Simulation summary

Calculations on TiAl₈ (I4/mmm) with r²SCAN yield an energy above hull of 95 meV/atom, a cohesive energy of 3.81 eV/atom, a states at Fermi level of 0.60 per eV per atom, an unenhanced Sommerfeld coefficient of 12.69 mJ/(mol K²) and a density of 3.05 g/cm³.
With r²SCAN, we obtain for MgCoSn₄ (I4/mcm) an energy above hull of 127 meV/atom, a cohesive energy of 3.18 eV/atom, a states at Fermi level of 0.29 per eV per atom, an unenhanced Sommerfeld coefficient of 4.14 mJ/(mol K²), a density of 7.11 g/cm³ and a formation energy with spin-orbit coupling of 0.065 eV/atom.
Calculations on V₂Pd₈Au (C2/m) with r²SCAN yield an energy above hull of 16 meV/atom, a cohesive energy of 4.36 eV/atom, a states at Fermi level of 0.72 per eV per atom, an unenhanced Sommerfeld coefficient of 18.7 mJ/(mol K²), a density of 11.65 g/cm³ and a formation energy with spin-orbit coupling of -0.221 eV/atom.
Calculations on Ca₂CoNi₃ (C2/m) (+2.4% uniaxial strain along [010]) with PBEsol+DMFT yield an electronic heat capacity coefficient γ of 24.534 mJ/(mol K²).
Calculations on the (100) surface of SrLaNiO4 (I4mm) (3.8 Å film) with PBEsol+DMFT yield an electronic heat capacity coefficient γ of 60.893 mJ/(mol K²).
With r²SCAN, we obtain for Ba₂LaF₆ (Immm) an isochoric heat capacity (50 K) of 55.8 J/(mol K), an isochoric heat capacity (100 K) of 131.4 J/(mol K), an isochoric heat capacity (200 K) of 190.8 J/(mol K), an isochoric heat capacity (298 K) of 207.9 J/(mol K), an isochoric heat capacity (600 K) of 220.5 J/(mol K) and an isochoric heat capacity (1000 K) of 223.2 J/(mol K).
Calculations on AlVO4 (Cmcm) with harmonic phonons in HSE06 (as a correction to r²SCAN's) yield a vibrational entropy at 298 K by HSE06 of 82.8 J/(mol K), a harmonic heat capacity at 298 K by HSE06 of 100.8 J/(mol K), a ratio of the lowest phonon gap's upper edge to its lower (1 if there is no gap) by HSE06 of 1.06, a highest phonon at Γ without the LO shift by HSE06 of 1025 cm⁻¹, a most imaginary phonon (negative, or 0 if there is none) by HSE06 of 0 cm⁻¹ and a lowest optical phonon at Γ (negative if imaginary) by HSE06 of 190 cm⁻¹.
With r²SCAN, we obtain for La₃Cu₂In₉ (Immm) an energy above hull of 62 meV/atom, a cohesive energy of 3.40 eV/atom, a states at Fermi level of 0.42 per eV per atom, an unenhanced Sommerfeld coefficient of 14.0 mJ/(mol K²) and a density of 7.55 g/cm³.
Calculations on MgPd₂Bi (P4/mmm) with r²SCAN yield an energy above hull of 81 meV/atom, a cohesive energy of 3.48 eV/atom, a states at Fermi level of 0.36 per eV per atom, an unenhanced Sommerfeld coefficient of 3.36 mJ/(mol K²), a density of 10.04 g/cm³ and a formation energy with spin-orbit coupling of -0.387 eV/atom.
With r²SCAN+rVV10, we obtain for ZnSnSbAs (R3m) a vibrational entropy (50 K) of 27.2 J/(mol K), a vibrational entropy (100 K) of 65.6 J/(mol K), a vibrational entropy (200 K) of 122.4 J/(mol K), a vibrational entropy (298 K) of 159.6 J/(mol K), a vibrational entropy (600 K) of 228.0 J/(mol K) and a vibrational entropy (1000 K) of 278.4 J/(mol K).
With PET-OMAD-S (machine-learned potential), we obtain for IrPdSi (F4̄3m) a lowest optical phonon at the zone centre (negative if imaginary) of 207.4 cm⁻¹, a mean linear thermal expansion coefficient at 300 K of 7.974 10⁻⁶/K, a mean Grüneisen parameter at 300 K of 2.076, a heat capacity at constant pressure at 300 K of 68.13 J/(mol K) and an entropy at 298.15 K of 85.23 J/(mol K).
Calculations on LaNi3Rh2 (Cmmm) with r²SCAN yield an energy above hull of 36 meV/atom, a cohesive energy of 5.12 eV/atom, a states at Fermi level of 1.00 per eV per atom, an unenhanced Sommerfeld coefficient of 14.16 mJ/(mol K²) and a density of 9.45 g/cm³.
With PBEsol+DMFT, we obtain for Ti₅MoN₆ (P6̄2m) an electronic heat capacity coefficient γ of 35.40 mJ/(mol K²).
With r²SCAN, we obtain for La₂CoIrN (P4/mmm) an energy above hull of 177 meV/atom, a cohesive energy of 5.66 eV/atom, a states at Fermi level of 0.36 per eV per atom, an unenhanced Sommerfeld coefficient of 4.20 mJ/(mol K²), a density of 9.30 g/cm³ and a formation energy with spin-orbit coupling of -0.742 eV/atom.
With r²SCAN, we obtain for Y₄FeAl (C2/m) an energy above hull of 87 meV/atom, a cohesive energy of 4.21 eV/atom, a states at Fermi level of 0.69 per eV per atom, an unenhanced Sommerfeld coefficient of 9.72 mJ/(mol K²) and a density of 4.61 g/cm³.
With r²SCAN, we obtain for FrZn₂F₆ (P3̄1m) an energy above hull of 21 meV/atom, a states at Fermi level of 0.48 per eV per atom, an unenhanced Sommerfeld coefficient of 10.17 mJ/(mol K²), a density of 4.74 g/cm³ and a formation energy with spin-orbit coupling of -2.397 eV/atom.
Calculations on Pu2TeF4 (R-3m) with r²SCAN yield an energy above hull of 13 meV/atom, a cohesive energy of 5.28 eV/atom, a states at Fermi level of 0.11 per eV per atom, an unenhanced Sommerfeld coefficient of 1.82 mJ/(mol K²), a density of 9.58 g/cm³ and a formation energy with spin-orbit coupling of -3.486 eV/atom.
Calculations on L10 CoPt (P4/mmm) (-1.2% uniaxial strain along [110]) with PBEsol+DMFT yield an electronic heat capacity coefficient γ of 43.46 mJ/(mol K²).
Calculations on Sc₂PtAu (Amm2) with r²SCAN yield an energy above hull of 17 meV/atom, a cohesive energy of 5.36 eV/atom, a states at Fermi level of 0.58 per eV per atom, an unenhanced Sommerfeld coefficient of 5.48 mJ/(mol K²), a density of 10.4 g/cm³ and a formation energy with spin-orbit coupling of -1.089 eV/atom.
Calculations on Sr₆MgCu (Amm2) with r²SCAN yield an energy above hull of 82 meV/atom, a cohesive energy of 2.00 eV/atom, a states at Fermi level of 0.89 per eV per atom, an unenhanced Sommerfeld coefficient of 16.88 mJ/(mol K²) and a density of 2.77 g/cm³.
With PBEsol+DMFT, we obtain for Mn₄FeGa (C2/m) an electronic heat capacity coefficient γ of 72.06 mJ/(mol K²).
With r²SCAN, we obtain for Hf₃Pd₁₂Bi (P4/mmm) an energy above hull of 7 meV/atom, a cohesive energy of 5.13 eV/atom, a states at Fermi level of 0.37 per eV per atom, an unenhanced Sommerfeld coefficient of 14.1 mJ/(mol K²), a density of 12.98 g/cm³ and a formation energy with spin-orbit coupling of -0.706 eV/atom.
Calculations on CoIn2SnBi (P3m1) with PBEsol+DMFT yield an electronic heat capacity coefficient γ of 8.685 mJ/(mol K²).
With r²SCAN, we obtain for Ca₃Pd₂Al₂ (Pbcm) an energy above hull of 0.0 meV/atom, a cohesive energy of 3.75 eV/atom, a states at Fermi level of 0.46 per eV per atom, an unenhanced Sommerfeld coefficient of 7.63 mJ/(mol K²) and a density of 3.93 g/cm³.